Simulation summary

At the r2SCAN level, the (21-30) surface of MgZn7O8 (P3m1) (ending in Zn2O2 over Zn2O2 and Zn2O2, from the bulk band edges) shows a surface EA of 4.75 eV.
At the r2SCAN+U level, TiCrF6 (I4/mmm, #139) shows a hole effective mass m<sub>h</sub>* in the (001) plane of 6.4 m_e and a m<sub>h</sub>* along c of 0.78 m_e.
At the HSE06 + SOC level, n-type carriers in ThRb2F6 (P-62m, #189) shows a Seebeck coefficient S at T = 600 K and doping concentration 1e+18 cm⁻³ of -555 μV/K, a Seebeck coefficient S at T = 600 K and doping concentration 1e+19 cm⁻³ of -358 μV/K, a Seebeck coefficient S at T = 600 K and doping concentration 1e+20 cm⁻³ of -173 μV/K and a Seebeck coefficient S at T = 600 K and doping concentration 1e+21 cm⁻³ of -35 μV/K.
At the r2SCAN level, Si on In's site next to Si on In's site in CuAu-I ordered InGaAs2 (P-4m2) (an ordered alloy) shows an E(d = 5.87 Å) − E(nearest pair) for q = +2 (lowest found) of -0.14 eV and an E(d = 5.92 Å) − E(nearest pair) for q = +2 (lowest found) of -0.10 eV.
At the r2SCAN+rVV10 level, Cu<sub>2</sub>CdGeTe<sub>3</sub>Se (Cm) shows an electron DOS effective mass of 0.20 m_e, an effective DOS N<sub>c</sub> (T = 300 K) of 2.3e+18 per cm³, an energy distance from the lowest conduction band to the next of 1.47 eV, a hole effective mass of 0.40 m_e, a m<sub>dh</sub>* of 0.73 m_e and a valence band effective density of states N<sub>v</sub> at 300 K of 1.6e+19 per cm³.
According to r2SCAN, GdOCl (gadolinium oxychloride) (P4/nmm) has a shear modulus of 39.4 GPa, a tensile modulus of 102 GPa, a ν of 0.29, a ρ of 6.62 g/cc, a K of 76.4 GPa and a universal anisotropy of 1.0.
At the r2SCAN+rVV10 level, a Ti<sub>3</sub>SiC<sub>2</sub>(10-12)/MgO(100) junction (remark: this method failed a lab check: work of separation) shows an ideal work of separation (W<sub>sep</sub>) of 0.806 J/m2.
At the r2SCAN level, MgFeSn<sub>2</sub> (Cmcm) shows a 3d-projected local density of states at the Fermi level per eV per iron atom of 1.01, a 5s-projected local density of states at the Fermi level per eV per tin atom of 0.028 and a 5p-projected local density of states at the Fermi level per eV per tin atom of 0.29.
At the r2SCAN level, EuScAs (I4/mmm) shows a bare intraband plasma frequency ħω_p of 1.92 eV, a lowest bare plasma energy over all polarisations of 1.45 eV, a lowest plasmon energy of 13.98 eV, a percentage of solar radiation absorbed by an opaque slab of 64 %, a visible light transmittance of a 10 nm film of 48 % and a hyperbolic spectral bandwidth Δ(ħω) of 0.00 eV.
According to r2SCAN+U, SrCaMnTiO6 (Pma2) has an a-axis hole effective mass of 1.1 m_e and a hole effective mass along the b axis of 1.2 m_e.
At the r2SCAN+rVV10 level, InSbS3 (Pnma) shows a ρ of 4.67 g/cc, a decomposition energy (negative if stable) of -11 meV per atom and a cohesive energy E<sub>c</sub> of 3.47 eV atom⁻¹.
At the r2SCAN level, Sc<sub>3</sub>SiB<sub>4</sub> (P-6m2) shows a net magnetic moment μ of 0.00 μB/atom.
At the r2SCAN+rVV10 level, In<sub>2</sub>AlAs<sub>3</sub> (I-4m2) shows an electron effective mass in the ab plane of 0.062 m_e and a m<sub>e</sub>* along c of 0.084 m_e.
At the r2SCAN level, LiHfPd<sub>2</sub> (Fm-3m) shows a heat of formation of -0.61 eV atom⁻¹.
According to HSE06, Tl2Ni2US4 (C2/m) has a calculated minimum direct band gap of 1.48 eV.
At the r2SCAN+rVV10 level, La8P3S5 (R-3m) shows a C<sub>abs</sub>/V of a small sphere in water (400–700 nm) of 10 μm²/μm³ and a C<sub>abs</sub>/V of a small sphere in water (700–1350 nm) of 32 μm²/μm³.
At the r2SCAN + SOC level, ordered CdGeAs<sub>1.5</sub>P<sub>0.5</sub> (C2) (remark: The undoped crystal's own electrons and holes change the coefficient by 10 μV/K or more up to 10¹⁸ per cm³ at 600 K and up to 10¹⁹ at 900 K, and the second set's often at heavier doping and lower temperature too. Those values hang on the gap, and on giving electrons and holes the same relaxation time. r2SCAN usually makes a gap too narrow. HSE06 gives these bands a gap of 0.83 eV) shows an intrinsic Seebeck coefficient at 300 K of -459 μV/K, an intrinsic Seebeck coefficient at 600 K of -259 μV/K and an intrinsic Seebeck coefficient at 900 K of -174 μV/K.
According to r2SCAN, CdIn<sub>2</sub>S<sub>4</sub> (cadmium indium sulfide) (I-42m) has a frequency of the lowest Γ-point optical mode (negative values denote imaginary frequencies) of 67.50 cm-1, an average ε<sub>∞</sub> of 5.411 and a polarization-averaged long-wavelength refractive index of 2.326. In the lab, CdIn2S4 (Fd-3m) shows an electronic permittivity of 6.5 and a refractive index of 2.55.
According to HSE06, TiV2O4 (Cmmm) has a site magnetic moment (max.) of 2.14 μ_B, a saturation magnetic polarisation J<sub>s</sub> of 0.00 T and an energy advantage of parallel spin alignment over the best alternative arrangement of -229 meV per magnetic atom.
According to r2SCAN, CaMgTi<sub>2</sub>O<sub>6</sub> (R3) has a static dielectric constant of 18.6.
At the r2SCAN level, YW<sub>2</sub>Si<sub>2</sub> (I4/mmm) shows a 4d orbital population per Y atom (occupied states) of 2.2, a band center ε_4d − E<sub>F</sub> of occupied Y states of -3.07 eV, a 5d orbital population per W atom (occupied states) of 5.1, a band center ε_5d − E<sub>F</sub> of occupied W states of -3.13 eV, a 3p orbital population per Si atom (occupied states) of 3.0 and a band center ε_3p − E<sub>F</sub> of occupied Si states of -4.12 eV.
According to r2SCAN+U, K<sub>2</sub>MgMnF<sub>6</sub> (Fm-3m) has an energy above the convex hull of 1 meV per atom and a ρ of 3.31 g/cc.
According to r2SCAN+rVV10, Mg<sub>2</sub>In<sub>3</sub>Bi<sub>2</sub> (C2/m) has a ρλ along the worst axis of 23.5 ×10⁻¹⁶ Ω m².
According to r2SCAN+rVV10, monolayer PtTe2 on Ir(110) has an unrelaxed W<sub>sep</sub> of 2.310 J/m2, a monolayer–substrate separation of 2.108 Å and a contact work function of 4.925 eV.
At the r2SCAN+rVV10 level, Ni(111) on BeAl2O4(101) (olivine structure) (remark: this method failed a lab check: a work of adhesion's change between two substrates) shows a separation work of 1.46 J/m2, an interfacial work of adhesion (bounded above by 2γ of the metal) of 1.46 J/m2 and a contact angle (CA) of 114 degrees.
At the r2SCAN+rVV10 level, CsDyS<sub>2</sub> (P6<sub>3</sub>/mmc) (300 K) shows a cubic-to-harmonic force ratio in percent at classical thermal displacements of 19, a percent 4-phonon contribution to τ⁻¹ of heat-carrying phonons of 10 and a Wigner coherence term as a percentage of total κ<sub>L</sub> of 2.
According to r2SCAN, Ba<sub>2</sub>ScSnO<sub>6</sub> (Fm-3m) has a Curie temperature (Tc) of 130 K, a MFA critical temperature T<sub>c</sub> of 169 K, a paramagnetic Curie–Weiss temperature of 169 K and a total magnon bandwidth W<sub>mag</sub> of 785 meV.
According to r2SCAN+rVV10 with HSE06 band edges, the V<sub>Ag</sub> defect in TlAgTe (Pnma) (Δμ at the growth limit of lowest defect ΔH<sub>f</sub>) has a formation energy (charge 0, Fermi level at VBM) of 0.42 eV and a formation energy (charge -1, Fermi level at VBM) of 0.43 eV.
According to r2SCAN, CoAuSe<sub>4</sub> (P2/m) has an incompressibility of 52 GPa.
At the r2SCAN level, Ca2Cu4Al5 (Fmmm) shows a bare plasma frequency ω<sub>pl</sub> of 4.03 eV, a root-mean-square Fermi velocity of 6.18 ×10⁵ m/s, a ρλ of 20.1 ×10⁻¹⁶ Ω m², an ω<sub>p</sub>,min of 3.32 eV, a maximum plasma energy ħω_p of 4.37 eV and a ρλ product along the best axis of 17.5 ×10⁻¹⁶ Ω m².
According to r2SCAN with HSE06 band edges, the C<sub>P</sub> defect in marcasite ruthenium diphosphide (Δμ at the growth limit of lowest defect ΔH<sub>f</sub>) (remark: further charges may be stable) has a defect formation energy with E<sub>F</sub> halfway between the VBM and CBM of 2.86 eV.
At the r2SCAN level, Sr<sub>3</sub>Be<sub>2</sub>O<sub>5</sub> (P2<sub>1</sub>/c) (remark: without LO-TO splitting) shows a maximum zone-center phonon frequency (no LO-TO splitting) of 1024 cm-1.